| Crystal | Symmetry | Case | Theory | Remark | Result | measured |
|---|---|---|---|---|---|---|
| silicon | - | vacancy-mediated carbon diffusion on the silicon sublattice, neutral charge state, unpaired electrons: 2 | RPA+ on r2SCAN's orbitals | If the spin changes on the way, to 0 unpaired electrons, the barrier in r2SCAN could be as low as 2.46 eV; If the spin changes on the way, to 0 unpaired electrons, the barrier in HSE06 could be as low as 2.37 eV; r2SCAN's gap at that k-point is only 0.47 eV in one structure, and the RPA is unsure at small gaps; The program warned of lost_moment; this method missed its lab check | 3D migration barrier 2.47 eV | - |
| NaBaNb<sub>2</sub>O<sub>6</sub> | Fm-3m, No. 225 | - | DFT (r2SCAN) | - | mass density 5.61 g/cm^3; energy relative to competing phases -4 meV atom⁻¹; E<sub>coh</sub> 6.22 eV/atom; N(E<sub>F</sub>) 0.18 per eV per atom | - |
| Ra<sub>2</sub>GdTaO<sub>6</sub> | Fm-3m, No. 225 | - | DFT (r2SCAN) | - | magnetisation μ<sub>0M</sub> 0.51 T | - |
| Ba<sub>4</sub>SeTe<sub>3</sub> | Pmmm, No. 47 | under 6 GPa pressure | DFT-PBEsol | doubtful | static dielectric constant κ 12 | - |
| Hf3S2SeTe3 | - | sheet | TASK | - | CBM depth below vacuum 4.2 eV | - |
| Cu<sub>2</sub>MgSiSe<sub>2</sub>S<sub>2</sub> | C2, No. 5 | - | DFT (r2SCAN) | - | electron Fröhlich coupling constant 0.332; conduction-band polaron binding energy 14 meV; effective mass of the electron polaron 0.23 m_0; α<sub>h</sub> 0.697; hole polaron stabilization energy 29 meV; polaron-renormalised hole mass 1.2 m_0 | - |
| marcasite-type chromium diantimonide | - | (110) surface, Sb termination above Sb and 2 Cr | DFT (r2SCAN) | - | specific surface energy 1.1 J m-2 | - |
| ferric molybdate | P2<sub>1</sub>/c, No. 14 | - | r2SCAN+U | - | E<sub>form</sub> -1.9 eV/atom | formation enthalpy -702 kcal/mol (298 K) |